Simulation summary

r2SCAN gives dolomite-type barium titanium borate a conventional cell volume (hexagonal axes) of 361.2 Å³, a number of formula units Z of 3 and a volume per atom of 12.04 Å³.

PBE predicts that L12 Pt<sub>3</sub>Er has a conventional cell volume of 68.84 Å³ and a number of atoms in the cell of 4.

r2SCAN predicts that AlNa<sub>5</sub>S<sub>4</sub> (P2<sub>1</sub>/m) has a conventional cell volume (Z = 2) of 441.4 Å³.

HSE06 predicts that ZnTi<sub>2</sub>N (C2/m) has a conventional cell volume (8 atoms) of 103.4 Å³.

r2SCAN+D3(BJ)-ATM predicts that C<sub>6</sub>H<sub>14</sub>N<sub>4</sub>O<sub>4</sub>Te<sub>2</sub> (P-1) has a conventional cell volume of 353.9 Å³ and a number of atoms in the cell of 30.

r2SCAN gives HgBe<sub>3</sub>Te<sub>2</sub>S<sub>2</sub> (Cmm2) a conventional cell volume of 337.8 Å³ and a number of formula units Z of 2.

PET-OMat-S (machine-learned potential) predicts that NiZrSi<sub>4</sub> (R-3m) has a conventional cell volume (hexagonal axes, Z = 3) of 285.8 Å³.

rigid-ion Morse (force field) gives Ti<sub>2</sub>GeO<sub>6</sub> (C2) (remark: doubtful) a conventional cell volume (18 atoms) of 332.5 Å³.

PBEsol gives Al<sub>2</sub>O<sub>2</sub>Se (I4/mmm) a conventional cell volume (10 atoms) of 122.6 Å³.

PBEsol predicts that GaNi<sub>3</sub>Ba<sub>2</sub> (Pmm2) has a conventional cell volume (6 atoms) of 134.5 Å³ and a volume per atom of 22.42 Å³.

r2SCAN gives IrTi<sub>3</sub>C<sub>2</sub> (P6<sub>3</sub>/mmc) a conventional cell volume (Z = 2) of 142.4 Å³.

PBE+D3(BJ) gives FeRuCTe (Pmn2<sub>1</sub>) a conventional cell volume of 124.6 Å³ and a number of formula units Z of 2.

PBEsol gives Y2AlIr3 (R-3m) a conventional cell volume (hexagonal axes, Z = 3) of 314.9 Å³.

PBEsol predicts that TaTiV2Si2 (P4mm) has a conventional cell volume of 85.61 Å³, a number of formula units Z of 1 and a volume per atom of 14.27 Å³.

EAM (force field) gives AgCu<sub>2</sub> (C2/m) a conventional cell volume (Z = 4) of 164.0 Å³ and a volume per atom of 13.66 Å³.

PBEsol predicts that Al<sub>4</sub>Co<sub>3</sub>Ru (P4/mmm) has a conventional cell volume of 94.29 Å³, a number of atoms in the cell of 8 and a volume per atom of 11.79 Å³.

PBEsol predicts that Th4Ni3Rh (P21/m) has a conventional cell volume (Z = 2) of 336.3 Å³ and a volume per atom of 21.02 Å³.

r2SCAN predicts that Pd<sub>2</sub>Y<sub>3</sub>Si<sub>4</sub> (C2/m) has a conventional cell volume of 353.9 Å³, a number of formula units Z of 2 and a volume per atom of 19.66 Å³.

PBEsol predicts that Sn<sub>2</sub>Rh (Cmce) has a conventional cell volume (24 atoms) of 484.6 Å³ and a volume per atom of 20.19 Å³.

r2SCAN gives OsAgO<sub>3</sub> (Fd-3m) a conventional cell volume of 1053 Å³ and a number of atoms in the cell of 80.

PET-OMat-S (machine-learned potential) predicts that Ga<sub>2</sub>CuPt<sub>4</sub>La (R-3m) has a conventional cell volume (hexagonal axes) of 427.6 Å³ and a number of formula units Z of 3.

r2SCAN+D4 gives Sb2Po2Te (R-3m) a conventional cell volume (hexagonal axes) of 513.0 Å³ and a number of atoms in the cell of 15.

PBE gives InGeSbTe4 (I-4m2) a conventional cell volume of 453.5 Å³ and a number of formula units Z of 2.

r2SCAN+rVV10 predicts that Be10Se11 (C2/m) has a conventional cell volume (84 atoms) of 1492 Å³.

rMS-RPBEl predicts that Sn<sub>5</sub>Ni<sub>4</sub>Ge<sub>3</sub> (P-43m) has a conventional cell volume of 220.7 Å³ and a number of formula units Z of 1.

r2SCAN predicts that MnAl2H5 (I4mm) has a conventional cell volume (Z = 2) of 109.8 Å³ and a volume per atom of 6.860 Å³.

PBEsol gives tantalum monoboride (TaB) (Cmcm) a conventional cell volume of 88.95 Å³, a number of atoms in the cell of 8 and a volume per atom of 11.12 Å³.

r2SCAN gives MgAg2GeSe4 (C2) a conventional cell volume of 412.6 Å³ and a number of atoms in the cell of 16.

r2SCAN predicts that Tl2O3 (Ia-3) has a conventional cell volume (80 atoms) of 1195 Å³.

PET-OMAD-S (machine-learned potential) predicts that 4H-zinc monosulfide has a conventional cell volume of 153.8 Å³, a number of formula units Z of 4 and a volume per atom of 19.23 Å³.

PBEsol predicts that HfMgAs<sub>2</sub> (I-42d) has a conventional cell volume (16 atoms) of 433.1 Å³.

r2SCAN+rVV10 predicts that CsBa2GaTe4 (Pnma) has a conventional cell volume of 1246 Å³ and a number of formula units Z of 4.